Co9FeN3Ni2 (P-3m1) was studied in PBEsol+SOC (remark: another spin order may be lower), where its net moment per formula unit equals 17.30 μB.

Mg2O8V3 (C2/m) was studied in DFT (r2SCAN) (remark: other calculations of this phase find no net moment), where its net moment per formula unit equals 1.00 μB.

BaO6RuV (P312) was studied in DFT (r2SCAN) (remark: not the ground state), where its net moment per formula unit equals 3.00 μB.

ZnRhF6 (R-3) was studied in DFT-PBEsol, where its net moment per formula unit equals 1.00 μB.

Within DFT (r2SCAN), stillwellite-type AsBBaO5 is found to have a net moment per formula unit of 0.00 μB.

HgMg2Sr2 (Immm) was studied in DFT (r2SCAN), where its net moment per formula unit equals 0.00 μB.

Within DFT (r2SCAN), tetraphosphorus decaoxide (I-43m) is found to have a net moment per formula unit of 0.00 μB.

Within HISS, Fe2Ni2PdPt (P4/mmm) (remark: doubtful: the cells may be in different spin or electronic states, so their differences needn't come from the stated change; another spin order may be lower) is found to have a net moment per formula unit of 8.98 μB.